Computed values

Within r2SCAN meta-GGA, orthorhombic EuLuCuS3 in Cmcm, orthorhombic is found to have a mean electron mass of 0.83 m_e.

Within r2SCAN meta-GGA, orthorhombic Cs2AgZn(SCN)5 in Pmn21, orthorhombic is found to have a mean electron mass of 1.70 m_e.

rhombohedral potassium niobate was studied in r2SCAN meta-GGA, where its mean electron mass equals 0.79 m_e.

monoclinic RbNa3Ag2As2 in Pm, monoclinic was studied in r²SCAN+rVV10, where its mean electron mass equals 0.26 m_e.

orthorhombic C4H16Cl6N2Pt in Immm, orthorhombic (under uniaxial strain of -0.8% in the [100] direction) was studied in HSE06+D3(BJ) (remark: doubtful), where its mean electron mass equals 1.46 m_e.

monoclinic CuZnP2O7 in C2, monoclinic was studied in r2SCAN meta-GGA, where its mean electron mass equals 10.00 m_e.

C12H12N2Se2 in P-1 (at 3 GPa) was studied in r²SCAN+D3(BJ), where its mean electron mass equals 1.57 m_e.

Sb2SiO5 in Cmc21 was studied in DFT (PBEsol), where its mean electron mass equals 0.40 m_e.

Within r²SCAN+rVV10, orthorhombic FeGeOTe in Pbcm, orthorhombic is found to have a mean electron mass of 2.20 m_e.

Within r²SCAN+rVV10, Cs3La2PuSe6 in C2/m is found to have a mean electron mass of 27.00 m_e.

Within r²SCAN+U+rVV10, RbPbMnBr5 in C2/c is found to have a mean electron mass of 1.90 m_e.

trigonal NaAcFeH6 in P3m1, trigonal was studied in HSE06 hybrid DFT, where its mean electron mass equals 0.98 m_e.

rhombohedral Cs2LiAg3F12 in R-3, rhombohedral was studied in r2SCAN meta-GGA, where its mean electron mass equals 13.00 m_e.

tetragonal Rb2Au(HF2)F4 in I4/mmm, tetragonal was studied in r2SCAN meta-GGA, where its mean electron mass equals 7.10 m_e.

Within r2SCAN meta-GGA, cubic PdSnS in P213, cubic is found to have a mean electron mass of 1.20 m_e.

Within r2SCAN meta-GGA, tetragonal Sr4Sn3O10 in I4/mmm, tetragonal ((100) in-plane biaxial strain of +0.8%) is found to have a mean electron mass of 0.31 m_e.